Computed values

[DFT-r2SCAN] Mn3Pt [P-4m2]: heat capacity at constant pressure at 300 K = 97.6 J/(mol K), specific heat at 300 K = 0.271 J/(g K), electrons part of heat capacity = 1.6 J/(mol K)
[PBEsol+DMFT] Ni3AgSb2Bi [#8], -1.5% axial strain in the [001] direction: electronic heat capacity coefficient γ = 8.449 mJ/(mol K²)
[r2SCAN+U] NH4CuCl3 [#115]: energy above hull = 32 meV/atom, states at Fermi level = 0.12 per eV per atom, unenhanced Sommerfeld coefficient = 2.61 mJ/(mol K²), density = 2.74 g/cm³ [observed: NH4CuCl3 (P21/c): density 2.42 g/cm³]
[PBEsol+DMFT] NiTi2 [#140]: electronic heat capacity coefficient γ = 11.319 mJ/(mol K²)